Simulation summary

Formula, Symmetry, Method, Result
Mn5FeCo4, P4/mmm, MEAM (force field), cell volume 115.0 Å³; number of atoms in the cell 10
CdSiN2, "I-42d, #122", BEEF-vdW, cell volume 194.6 Å³; number of formula units Z 4